Computed values

Formula	Symmetry	Case	Theory	Remark	Result	measured
Sr₂La₄Mg₂RuO₁₂	P4/nmm, tetragonal	-	DFT (r2SCAN)	-	energy above hull (E_hull) 42 meV atom⁻¹; atomization energy per atom 6.07 eV per atom; N(E_F) 0.07 per eV per atom; bare Sommerfeld coefficient 3.4 mJ/(mol K²); crystallographic density D_x 6.24 g/cm3	-
Sc₂O₂Se	P-3m1, trigonal	-	DFT (r2SCAN)	-	lowest optical-branch frequency at the BZ center (negative for an imaginary mode) 149.8 cm-1; average linear thermal expansion coefficient at 300 K 9.374 10⁻⁶/K; basal-plane linear expansion coefficient α_⊥ at 300 K 9.231 10⁻⁶/K; c-axis coefficient of thermal expansion (CTE) at 300 K 9.660 10⁻⁶/K; Grüneisen parameter at 300 K 1.629; isobaric heat capacity at 300 K 104.25 J/(mol K)	-
V₄InC₂As	P-6m2, hexagonal	-	PBEsol+DMFT	-	Sommerfeld coefficient 14.472 mJ/(mol K²)	-
W3Nb	Pm-3n	-	PBEsol+DMFT	-	Sommerfeld coefficient 7.792 mJ/(mol K²)	-
Mn₂CoAl₂B₂	Cmmm, orthorhombic	-	PBEsol+DMFT	-	Sommerfeld coefficient 23.058 mJ/(mol K²)	-
Zn3InSb3	R-3	-	r²SCAN+rVV10	-	energy above hull (E_hull) 91 meV atom⁻¹; atomization energy per atom 2.30 eV per atom; N(E_F) 0.31 per eV per atom; bare Sommerfeld coefficient 5.11 mJ/(mol K²); crystallographic density D_x 6.40 g/cm3; SOC-corrected formation energy 0.000 eV per atom	-
Rb₂Si₄O₉	P6₃/m, hexagonal	-	DFT (r2SCAN)	-	vibrational entropy at 50 K 20 J/(mol K); vibrational entropy at 100 K 66 J/(mol K); vibrational entropy at 200 K 164 J/(mol K); vibrational entropy at 298 K 249 J/(mol K); vibrational entropy at 600 K 450 J/(mol K); vibrational entropy at 1000 K 624 J/(mol K)	Rb2Si4O9 (phase not stated): standard entropy 66.5 cal/(mol K) (298 K)
LaCo₂P₂	P4/nmm, tetragonal	(100) surface plane, 6.0 Å thick film	PBEsol+DMFT	-	Sommerfeld coefficient 19.630 mJ/(mol K²)	-
anti-CdCl2-type diyttrium carbide (Y2C)	-	-	r²SCAN+rVV10	-	vibrational entropy at 50 K 6.0 J/(mol K); vibrational entropy at 100 K 24.0 J/(mol K); vibrational entropy at 200 K 57.3 J/(mol K); vibrational entropy at 298 K 82.2 J/(mol K); vibrational entropy at 600 K 131.1 J/(mol K); vibrational entropy at 1000 K 168.3 J/(mol K)	-
Fe7Sn	I4/mmm	on the lattice of Fe7Ge	PBEsol+DMFT	-	Sommerfeld coefficient 147.76 mJ/(mol K²)	-
HfTiAs₂	R3m, rhombohedral	-	DFT (r2SCAN)	-	energy above hull (E_hull) 66 meV atom⁻¹; atomization energy per atom 5.24 eV per atom; N(E_F) 0.21 per eV per atom; bare Sommerfeld coefficient 2.00 mJ/(mol K²); crystallographic density D_x 8.38 g/cm3; SOC-corrected formation energy -1.040 eV per atom	-
YFeNi₂	P6₃/mmc, hexagonal	-	DFT (r2SCAN)	-	energy above hull (E_hull) 38 meV atom⁻¹; atomization energy per atom 4.76 eV per atom; N(E_F) 0.57 per eV per atom; bare Sommerfeld coefficient 5.40 mJ/(mol K²); crystallographic density D_x 6.71 g/cm3	-
CoPt	Cmcm, orthorhombic	-	DFT (r2SCAN)	-	energy above hull (E_hull) 24 meV atom⁻¹; atomization energy per atom 5.32 eV per atom; N(E_F) 0.61 per eV per atom; bare Sommerfeld coefficient 2.86 mJ/(mol K²); crystallographic density D_x 15.83 g/cm3; SOC-corrected formation energy -0.101 eV per atom	CoPt (P4/mmm): formation enthalpy -26.8 kJ/mol (ordered); CoPt (phase not stated): density 15.74 g/cm³ (annealed, partially ordered)
Ba₄Ga₂O₇	P2₁/c, monoclinic	-	DFT (r2SCAN)	-	vibrational entropy at 50 K 49 J/(mol K); vibrational entropy at 100 K 135 J/(mol K); vibrational entropy at 200 K 277 J/(mol K); vibrational entropy at 298 K 381 J/(mol K); vibrational entropy at 600 K 586 J/(mol K); vibrational entropy at 1000 K 748 J/(mol K)	-
Cu₂HfSn	P6₃/mmc, hexagonal	-	DFT (r2SCAN)	-	energy above hull (E_hull) 0.0 meV atom⁻¹; atomization energy per atom 4.57 eV per atom; N(E_F) 0.20 per eV per atom; bare Sommerfeld coefficient 1.88 mJ/(mol K²); crystallographic density D_x 10.63 g/cm3; SOC-corrected formation energy -0.219 eV per atom	-
Cs₃Cu₂MnBr₉	P-3m1, trigonal	-	r²SCAN+U+rVV10	-	energy above hull (E_hull) 32 meV atom⁻¹; N(E_F) 0.19 per eV per atom; bare Sommerfeld coefficient 6.6 mJ/(mol K²); crystallographic density D_x 5.02 g/cm3	-
MgTa3Ru4	I4/mmm	-	DFT (r2SCAN)	-	energy above hull (E_hull) 0.0 meV atom⁻¹; atomization energy per atom 6.83 eV per atom; N(E_F) 0.43 per eV per atom; bare Sommerfeld coefficient 8.16 mJ/(mol K²); crystallographic density D_x 13.15 g/cm3; SOC-corrected formation energy -0.493 eV per atom	-
La₂AuZn	Pmma, orthorhombic	-	DFT (r2SCAN)	-	energy above hull (E_hull) 24 meV atom⁻¹; atomization energy per atom 3.78 eV per atom; N(E_F) 0.78 per eV per atom; bare Sommerfeld coefficient 7.36 mJ/(mol K²); crystallographic density D_x 8.41 g/cm3; SOC-corrected formation energy -0.600 eV per atom	-
TiTaAl₂	Cmmm, orthorhombic	-	PET-OMAD-S (machine-learned potential)	-	lowest optical-branch frequency at the BZ center (negative for an imaginary mode) 112.3 cm-1; average linear thermal expansion coefficient at 300 K 8.049 10⁻⁶/K; Grüneisen parameter at 300 K 1.355; isobaric heat capacity at 300 K 90.72 J/(mol K); entropy S at T = 298.15 K 105.28 J/(mol K)	-
V₂PdAuS₄	P-3m1, trigonal	-	PBEsol+DMFT	-	Sommerfeld coefficient 11.984 mJ/(mol K²)	-
CaPd₄In₂Sn	R-3m, rhombohedral	-	DFT (r2SCAN)	-	energy above hull (E_hull) 75 meV atom⁻¹; atomization energy per atom 3.93 eV per atom; N(E_F) 0.34 per eV per atom; bare Sommerfeld coefficient 6.32 mJ/(mol K²); crystallographic density D_x 9.17 g/cm3; SOC-corrected formation energy -0.603 eV per atom	-
Sc2CoAs	Amm2	+1.2% biaxial strain in the (010) plane	PBEsol+DMFT	-	Sommerfeld coefficient 6.548 mJ/(mol K²)	-
V₂FeRuSb₂	Pm, monoclinic	-	DFT (r2SCAN)	-	energy above hull (E_hull) 57 meV atom⁻¹; atomization energy per atom 4.44 eV per atom; N(E_F) 0.07 per eV per atom; bare Sommerfeld coefficient 1.02 mJ/(mol K²); crystallographic density D_x 8.03 g/cm3; SOC-corrected formation energy -0.203 eV per atom	-
Li2CuSn2	I41/amd	-	DFT (r2SCAN)	-	energy above hull (E_hull) 0.0 meV atom⁻¹; atomization energy per atom 3.04 eV per atom; N(E_F) 0.26 per eV per atom; bare Sommerfeld coefficient 3.05 mJ/(mol K²); crystallographic density D_x 5.56 g/cm3; SOC-corrected formation energy -0.322 eV per atom	-
Ca₃ScMg₄	P4/mmm, tetragonal	-	DFT (r2SCAN)	-	energy above hull (E_hull) 44 meV atom⁻¹; atomization energy per atom 2.19 eV per atom; N(E_F) 0.78 per eV per atom; bare Sommerfeld coefficient 14.64 mJ/(mol K²); crystallographic density D_x 1.87 g/cm3	-
NbVW₂	F-43m, cubic	-	DFT (r2SCAN)	-	energy above hull (E_hull) 30 meV atom⁻¹; atomization energy per atom 6.81 eV per atom; N(E_F) 0.82 per eV per atom; bare Sommerfeld coefficient 7.72 mJ/(mol K²); crystallographic density D_x 13.53 g/cm3; SOC-corrected formation energy -0.038 eV per atom	-
Ba₂Pt₂In	Immm, orthorhombic	-	DFT (r2SCAN)	-	energy above hull (E_hull) 63 meV atom⁻¹; atomization energy per atom 4.36 eV per atom; N(E_F) 0.58 per eV per atom; bare Sommerfeld coefficient 6.80 mJ/(mol K²); crystallographic density D_x 9.33 g/cm3; SOC-corrected formation energy -0.754 eV per atom	-
CuFe₂S₃	Pnma, orthorhombic	(010) surface plane, 4.8 Å thick film	PBEsol+DMFT	doubtful: differences from other cells or methods may come from unequal k-meshes, smearings or other settings	Sommerfeld coefficient 21.852 mJ/(mol K²)	-
Pd2CuAu	R3m	-	DFT (r2SCAN)	-	energy above hull (E_hull) 56 meV atom⁻¹; atomization energy per atom 3.94 eV per atom; N(E_F) 0.53 per eV per atom; bare Sommerfeld coefficient 5.00 mJ/(mol K²); crystallographic density D_x 13.22 g/cm3; SOC-corrected formation energy -0.066 eV per atom	-
Sn₂AsSe	R-3m, rhombohedral	-	r²SCAN+rVV10	-	energy above hull (E_hull) 56 meV atom⁻¹; atomization energy per atom 3.40 eV per atom; N(E_F) 0.52 per eV per atom; bare Sommerfeld coefficient 4.92 mJ/(mol K²); crystallographic density D_x 6.54 g/cm3; SOC-corrected formation energy -0.223 eV per atom	-
NbCo2Cu	Fm-3m	-	PBEsol+DMFT	-	Sommerfeld coefficient 4.832 mJ/(mol K²)	-
Cu₃CrSe₄	P-43m, cubic	-	DFT (r2SCAN)	-	vibrational entropy at 50 K 38.4 J/(mol K); vibrational entropy at 100 K 104.8 J/(mol K); vibrational entropy at 200 K 212.0 J/(mol K); vibrational entropy at 298 K 284.0 J/(mol K); vibrational entropy at 600 K 419.2 J/(mol K); vibrational entropy at 1000 K 520.0 J/(mol K)	-